We ran r2SCAN on La2SiO5 in C2/c and found that its E$_{form}$ is -3.59 eV/atom.
When Ca2SnTe3 in Immm is calculated with HSE06, the theoretical E$_{gap}$ is 1.56 eV.